crystal, symmetry, functional, result
Hf2Ti2Cu, I4/mmm, r2SCAN+rVV10, total magnetic moment 0.00 μB per formula unit
BaMgHg2S4, I222, r2SCAN+rVV10, magnetic moment 0.00 μB/formula unit
BaSrTiO4, P-1, DFT (r2SCAN), magnetic moment 0.00 μB per formula unit
Fe3GaO6, R3, DFT (PBEsol), magnetic moment per formula unit 5.0 μB